| Crystal | Space group | Theory | Result |
|---|---|---|---|
| Ni1 Rh1 Y2 | P4/mmm, No. 123 | DFT-HSE06 | conventional cell volume 78.09 Å³; number of atoms in the cell 4; volume per atom 19.52 Å³ |
| K1 P2 Rh4 Zn2 | I4/mmm, No. 139 | DFT-r2SCAN | unit-cell volume (18 atoms) 306.4 Å³; volume per atom 17.02 Å³ |
| Hg4 S1 Se1 Te6 Zn4 | P1, No. 1 | PET-OMat-S+D3(BJ) (machine-learned potential) | cell volume (16 atoms) 474.5 Å³; volume per atom 29.66 Å³ |
| Al1 Au1 O4 Si1 | I-4, No. 82 | DFT (LDA) | cell volume V (14 atoms) 182.4 Å³ |
| Cd1 F8 Mg2 Pb1 | I4/mmm, No. 139 | DFT (LDA) | conventional cell volume 290.2 Å³; number of atoms in the cell 24 |
| Ba2 O6 Sn1 Zr1 | P4/mmm, No. 123 | SevenNet-l3i5 (machine-learned potential) | unit-cell volume 150.4 Å³; number of atoms in the cell 10 |
| Al1 Fe4 Ti3 | P4/mmm, No. 123 | DFT-r2SCAN | conventional cell volume (Z = 1) 98.88 Å³ |
| Ag1 Br6 K2 Tl3 | C2/m, No. 12 | r2SCAN+rVV10 | unit cell volume (Z = 2) 791.3 Å³ |